Holes in hexagonal promethium sesquioxide was studied in HSE06 hybrid DFT, where its maximum S²σ/τ at room temperature equals 21 ×10¹⁰ W/(m K² s), its maximum S²σ/τ at 600 K equals 51 ×10¹⁰ W/(m K² s) and its maximum S²σ/τ at 900 K equals 69 ×10¹⁰ W/(m K² s). Within r2SCAN meta-GGA, cubic MgNiRuIn (F-43m, #216) is found to have an imaginary part of the interband dielectric function at 0.5 eV of 23, an imaginary part of the interband dielectric function at 0.75 eV of 26, an imaginary part of the interband dielectric function at 1 eV of 30, an imaginary part of the interband dielectric function at 1.25 eV of 25, an imaginary part of the interband dielectric function at 1.5 eV of 19 and an imaginary part of the interband dielectric function at 2 eV of 15. hexagonal MgAuP (P6₃/mmc, #194) was studied in PET-OMat-S (machine-learned potential), where its cell volume per atom equals 18.7 Å^3/atom. orthorhombic Sc₂TiIr₃ (Cmmm, #65) was studied in r2SCAN meta-GGA, where its size of the Ti NMR quadrupolar coupling CQ equals 8.15 MHz and its highest Ti NQR frequency equals 1.63 MHz. Within HSE06 hybrid DFT, rhombohedral Ba₂TeS (R-3m, #166) is found to have a calculated Eg (direct) of 2.69 eV, a calculated electronic band gap Eg with SOC included of 2.08 eV and a calculated minimum vertical band gap in the presence of SOC of 2.55 eV. a (210)-oriented orthorhombic UIrGe surface (Pnma, #62) was studied in RPBE, where its DFT-RPBE adsorption energy E_ads of H equals -0.42 eV, its RPBE adsorption energy of CO equals -1.327 eV and its E_ads(H) − E_ads(CO) (RPBE) equals 0.90 eV. Within r²SCAN+U, Tl2Ba2CuO6 (I4/mmm) is found to have an average Bader volume per Tl atom of 19.2 Å^3, an average Bader volume per Ba atom of 22.5 Å^3, an average Bader volume per Cu atom of 9.9 Å^3 and an average Bader volume per O atom of 14.0 Å^3. trigonal BaCePt₂As₂ (P-3m1, #164) was studied in r2SCAN meta-GGA, where its plasma energy ħω_p equals 2.80 eV, its rms band velocity at the Fermi level equals 2.71 ×10⁵ m/s, its ρ0λ product equals 29.2 ×10⁻¹⁶ Ω m², its minimum plasma energy ħω_p equals 0.49 eV, its largest principal plasma frequency equals 3.41 eV and its resistivity–mean free path product along the best axis equals 20.2 ×10⁻¹⁶ Ω m². Within HSE06 + spin-orbit coupling, holes in orthorhombic KCu₂NbS₄ (Ama2, #40) is found to have a maximum S²σ/τ at room temperature of 13 ×10¹⁰ W/(m K² s), a maximum S²σ/τ at 600 K of 28 ×10¹⁰ W/(m K² s) and a maximum S²σ/τ at 900 K of 36 ×10¹⁰ W/(m K² s). Within r²SCAN+rVV10 shifted to the HSE06 gap, rhombohedral SrHTe (R3m, #160) is found to have a direct absorption edge (α = 1 μm⁻¹) of 3.61 eV, a calculated optical absorption onset relative to Eg of 0.53 eV, a direct absorption edge (α = 10 μm⁻¹) of 3.69 eV, an α_direct at λ = 589 nm of 0.00 per μm and a photovoltaic efficiency limit of a 0.5 μm film from direct optical transitions of 0.8 %. Within perturbation theory (r²SCAN), tetragonal BeCdSi₂As₄ (I-4, #82) (temperature: 600, bands: hse06, carriers: holes, doping: 19) is found to have a high-frequency dielectric constant used as input to AMSET of 10.7. monoclinic ScTiFeSi₂ (C2/m, #12) was studied in r2SCAN meta-GGA, where its resistivity–mean free path product along the worst axis equals 33.9 ×10⁻¹⁶ Ω m². Within r2SCAN meta-GGA, a (11-1)-oriented monoclinic Ca₄RhAg surface (C2/c, #15) (terminated by Ca over Ca and, on the other side, terminated by Ca over Rh) is found to have an avg. surface energy γs of 0.65 J/m² and a mean tensile surface stress averaged over in-plane directions of 0.5 N/m. a (10-10)-oriented trigonal LaSiBO₅ surface (P3₁, #144) (terminated by O (out of LaSiO) over O, LaSi and O, from the bulk band edges) was studied in r2SCAN meta-GGA, where its surface electron affinity χ equals 2.32 eV. Within r2SCAN meta-GGA, cubic Cs₂SrPuO₆ (Fm-3m, #225) is found to have an electron DOS effective mass of 47 m_e, a conduction band effective density of states Nc at room temperature of 8e+21 cm^-3, a spacing of the two lowest CBs of 1.04 eV, an effective mass (holes) of 12 m_e, a hole density-of-states effective mass of 27 m_e and an effective density of states in the valence band at room temperature of 3.5e+21 cm^-3. trigonal ZrTa₂SiC₄ (P3m1, #156) was studied in PET-MAD-S 1.6 (machine-learned potential) (remark: without LO-TO splitting), where its maximum zone-center phonon frequency (no LO-TO splitting) equals 800 cm-1. Within r²SCAN+D3(BJ)-ATM, a substitutional nitrogen impurity at the carbon site in hexagonal YAlCO (P6₃mc, #186) (1 of 8 replaced) is found to have a calculated largest energy gap near the Fermi level of 1.482 eV and a calculated electronic gap between occupied and empty levels of 0.000 eV. orthorhombic Cu₃SbTe₄ (Pmm2, #25) (ordered variant in Aem2) was studied in PET-OMat-S (machine-learned potential), where its formation enthalpy equals -0.03 eV/atom. monoclinic gadolinium(III) iodate (Gd(IO₃)₃) (P2₁/c, #14) was studied in r2SCAN meta-GGA, where its effective density of states in the valence band at room temperature equals 1.4e+20 cm^-3, its splitting between the top valence band and the next same-spin band equals 0.00 eV and its energy offset to the valence-band maximum of the other spin channel equals 0.03 eV. a (40-1)-oriented monoclinic In₂Se₅ surface (C2/m, #12) (terminated by Se over Se and In, from the bulk band edges) was studied in r²SCAN+rVV10, where its valence band maximum below the vacuum level equals 5.79 eV. Within rVV10, monoclinic CuSnO₂ (C2/m, #12) is found to have a cell volume per atom of 17.6 Å^3/atom. Within PBEsol+SOC, the (001) surface of Hf2CrN3 (Immm) (9.2 Å film) (remark: doubtful: it includes the strain energy of another functional's geometry) is found to have a γ_surf of 3.06 J/m². Within r²SCAN+rVV10, a neutral bromine-site vacancy in triclinic Pr₃CBr₅ (P-1, #2) (2i site at (0.36, 0.98, 0.79), Br-rich conditions) is found to have a formation energy E_f of 4.03 eV. A bismuth-site vacancy in monoclinic pentabismuth heptaoxide nitrate (Bi₅O₇(NO₃)) (P2₁/c, #14) (4e site (0.3, 0.56, 0.41)) was studied in HSE06 hybrid DFT, where its (2+/+) charge transition level above the VBM equals 0.80 eV, its (2+/+) charge transition level below the CBM equals 3.11 eV, its (+/0) charge transition level above the VBM equals 1.30 eV, its (+/0) charge transition level below the CBM equals 2.61 eV, its (0/-) charge transition level above the VBM equals 1.79 eV and its (0/-) charge transition level below the CBM equals 2.12 eV.